DFT results

According to r²SCAN, RbCaDySe3 [P2_1/m, No. 11] (remark: 4f moments left out) has a total spin moment per formula unit of 0.00 μB.
At the r²SCAN level, CaBN [Pnma, No. 62] shows a magnetic moment per formula unit of 0.00 μB.
According to MVS, Sr4IrO6 [R-3c, No. 167] (remark: doubtful: the run may have ended in a false, metastable or unconverged electronic or spin state) has a total magnetic moment of 0.03 μB/formula unit.
According to r²SCAN, Ti4Zn2N [Fd-3m] has a net moment per formula unit of 0.00 μB.
At the r²SCAN+rVV10 level, InGa2AlO6 [Pna2_1, No. 33] shows a magnetic moment of 0.00 μB/formula unit.
At the TM level, V2MnPd6 [C2/m, No. 12] (remark: doubtful; other calculations of this phase find no net moment) shows a total spin moment per formula unit of 2.91 μB.
According to r²SCAN, NbPd2 [Immm, No. 71] has a M_tot per f.u. of 0.00 Bohr magnetons.
At the PBEsol level, CsLaO2 [P6_3/mmc, No. 194] shows a M_tot per f.u. of 0.00 Bohr magnetons.
At the N12 level, CuMnGaS3 [P1, No. 1] (remark: another spin order may be lower) shows a total spin moment of 4.99 μB per formula unit.
According to HSE06, Ag2PbO2 [C2/c] has a total magnetic moment of 0.00 μB/formula unit.
At the r²SCAN level, Y2Hf3N6 [C2/m, No. 12] shows a total spin moment per formula unit of 0.00 μB.
According to r²SCAN, Li2Tm3PS4 [R-3m, No. 166] (remark: 4f moments left out) has a total moment μ_tot of 0.00 μB per formula unit.
According to r²SCAN+rVV10, NiRhTe [P4/nmm, No. 129] has a net magnetic moment of 0.00 μB per formula unit.
According to r²SCAN, FePd4Co4 [C2/m, No. 12] (remark: another spin order may be lower) has a net magnetic moment of 12.48 μB per formula unit.
At the r²SCAN level, CaMgRhH5 [Imm2, No. 44] shows a magnetic moment per formula unit of 0.00 μB.
At the r²SCAN level, ZnMnCr4S8 [F-43m] shows a magnetic moment of 7.0 μB/formula unit.
At the r²SCAN+U level, KCoFeF7 [Imma, No. 74] shows a magnetic moment of 1.0 μB/formula unit.
According to rVV10+U, SmAgAuGa2 [P4/nmm, No. 129] (remark: another spin order may be lower) has a net magnetic moment of 6.15 μB/formula unit.
According to r²SCAN, CrBiO4 [C2/c, No. 15] (remark: another spin order may be lower) has a magnetic moment per formula unit of 1.00 μB.
According to PBEsol, CrAl3 [P6_3/mmc, No. 194] (remark: another spin order may be lower) has a M_tot per f.u. of 2.26 Bohr magnetons.
At the optB86b-vdW level, KCaAs [P63/mmc] shows a magnetic moment per formula unit of 0.00 μB.
At the r²SCANh level, sodium triniobate (NaNb3O8) [P2_1/m, No. 11] shows a net magnetic moment of 0.00 μB/formula unit.
At the HSE06 level, calcium titanium trioxide (CaTiO3) [R-3, No. 148] shows a net magnetic moment of 0.00 μB/formula unit.
At the r²SCAN level, SnSiTe3 [P-31m] shows a magnetic moment of 0.00 μB/formula unit.
At the PBEsol level, Ni2Cu [I4/mmm, No. 139] (remark: other calculations of this phase find no net moment) shows a total magnetic moment of 0.91 μB per formula unit.
According to r²SCAN+rVV10, BaSrLaBiO6 [P-1, No. 2] has a total magnetic moment per formula unit of 0.00 μB.
According to r²SCAN, Li2SrPbV2O8 [P-4, No. 81] has a net magnetic moment of 0.00 μB per formula unit.
At the r²SCAN level, Zr3Tl2N2 [R-3m, No. 166] shows a magnetic moment of 0.00 μB per formula unit.
At the r²SCAN level, YZrAs2 [R-3m] shows a magnetic moment of 0.00 μB/formula unit.
According to HISS, Mn3InC [Pm-3m] (remark: other calculations of this phase find no net moment) has a total magnetic moment of 12.01 μB/formula unit.
At the r²SCAN level, V3AsSe3 [P6_3/m, No. 176] shows a total magnetic moment of 0.00 μB per formula unit.
According to r²SCAN, barium carbodiimide (BaCN2) [I4/mcm, No. 140] has a total spin moment of 0.00 μB per formula unit.